With r2SCAN meta-GGA, we obtain for Ga2AsTe (space group P63/mmc) a volume of the conventional unit cell of 174.7 Å³ and a number of formula units Z of 2.
Calculations on KNaLi2Te2 (space group P4mm) with PET-MAD-S 1.6 (machine-learned potential) yield a unit cell volume of 165.5 Å³ and a number of formula units Z of 1.
Calculations on WS2 (space group P63/mmc, #194) with LDA+SOC yield a unit cell volume of 102.9 Å³ and a number of atoms in the cell of 6.
With r2SCAN+D3(BJ), we obtain for In2Br4ICl (space group Cm, #8) a unit cell volume of 513.7 Å³, a number of formula units Z of 2 and a volume per atom of 32.11 Å³.
Calculations on CdScO(AsO4) (space group C2/c) with r2SCAN meta-GGA yield a unit cell volume (32 atoms) of 419.5 Å³.
With r2SCAN+SOC, we obtain for TaNb (space group P4/mmm) a cell volume of 36.06 Å³, a number of formula units Z of 1 and a volume per atom of 18.03 Å³.
Calculations on Bi2ScAlO6 (space group P4/mmm) with SevenNet-l3i5 (machine-learned potential) yield a unit cell volume (10 atoms) of 122.0 Å³.
Calculations on InS (space group C2/m) with DFT-LDA yield a unit cell volume of 177.2 Å³ and a number of formula units Z of 4.
With DFT (PBE), we obtain for MnSe (space group P63/mmc) a cell volume (Z = 4) of 154.4 Å³.
Calculations on PbGeTe4 (space group I422) with DFT (PBEsol) yield a conventional cell volume (12 atoms) of 355.8 Å³ and a volume per atom of 29.65 Å³.
With DFT-LDA, we obtain for gray tin (Sn) a unit cell volume (8 atoms) of 268.8 Å³.
With r2SCAN meta-GGA, we obtain for Re3Ni2Ir (space group Pmma, #51) a unit cell volume (12 atoms) of 158.2 Å³.
With rVV10, we obtain for ClF5 (space group Cmc21) a unit-cell volume of 336.2 Å³, a number of formula units Z of 4 and a volume per atom of 14.01 Å³.
With DFT (PBEsol), we obtain for Ca3Al2GaSi2TaO14 (space group C2) a cell volume V of 549.5 Å³ and a number of formula units Z of 2.
With r2SCAN meta-GGA, we obtain for WN2 (space group P-6m2, #187) a unit cell volume of 28.55 Å³, a number of formula units Z of 1 and a volume per atom of 9.517 Å³.
Calculations on CsTaCl6 (space group F-43m, #216) with DFT-LDA yield a unit cell volume (32 atoms) of 883.5 Å³.